First-principles data

[r2SCAN] PtTlPb [F-43m]: total magnetic moment = 0.00 μB per formula unit
[r2SCAN] AgCuBeI4 [I-4]: magnetic moment = 0.00 μB/formula unit
[r2SCAN] Ti2MnCo9 [R3m]: net moment = 14.69 μB per formula unit
[r2SCAN] cubic yttrium oxide: magnetic moment per formula unit = 0.00 μB